Simulation summary

formula	space group	method	formation energy [eV/atom]
PrCdGa	P-62m, hexagonal	r2SCAN	-0.6
ordered MgSi0.5Ge0.5O3	C2/m, monoclinic	SCAN+rVV10	-2.6
CaY3Ga2	Pmc21, orthorhombic	r2SCAN	-0.5
Sn4Pb	I4/m	PBEsol	0.0